Calculated properties

* Pt3TiTeSe7 (space group Cm, No. 8), +1.6% (001) biaxial strain: r²SCAN+D3(BJ) longest center-to-vertex distance in the Te coordination polyhedron 2.887 Å, perpendicular strain ε⊥ along the (001) normal -0.894 %